First-principles data

LaRbSe4 in P4/nbm by PBE -> unit cell volume (Z = 2) 371.9 Å³
SnPb in Pmma by SevenNet-l3i5 (machine-learned potential) -> unit cell volume 166.1 Å³, number of formula units Z 2
α-quartz GeO2 by PBEsol -> unit cell volume 122.8 Å³, number of atoms in the cell 9
NbTaO5 in Pmc21 by PET-OMAD-S (machine-learned potential) -> unit cell volume (14 atoms) 245.4 Å³, volume per atom 17.53 Å³
Al3In2Sc2N7 in Cm by PBEsol -> unit cell volume (Z = 2) 293.0 Å³, volume per atom 10.47 Å³
Ti3PO2 in P-3m1 by r2SCAN -> unit cell volume 68.87 Å³, number of formula units Z 1, volume per atom 11.48 Å³
fcc Sr by r2SCAN+D3 -> unit cell volume (4 atoms) 223.9 Å³, volume per atom 55.97 Å³
SnSSe in P3m1 by rev-vdW-DF2 -> unit cell volume 369.5 Å³, number of formula units Z 5
PS2 in C2/m by rVV10 -> unit cell volume 504.6 Å³, number of formula units Z 8, volume per atom 21.02 Å³
RhCu4Al5 in C2/m by r2SCAN -> unit cell volume 278.1 Å³, number of atoms in the cell 20
ZrAl2SrO6 in R32 by r2SCAN -> unit cell volume (hexagonal axes) 306.6 Å³, number of atoms in the cell 30
C9H16BF4FeN5O3 in Cc by r2SCAN+rVV10 -> unit cell volume 1484 Å³, number of formula units Z 4
Au2SbAsTe2 in Cc by r2SCAN+rVV10 -> unit cell volume 624.7 Å³, number of atoms in the cell 24
Sc2MgO4 in Fd-3m by PBE -> unit cell volume (Z = 8) 683.2 Å³, volume per atom 12.20 Å³
Al3InTe4 in Cm by HSEsol -> unit cell volume 531.4 Å³, number of atoms in the cell 16
SrGeSe2 in Pmc21 by HSE06+D3 -> unit cell volume 196.1 Å³, number of atoms in the cell 8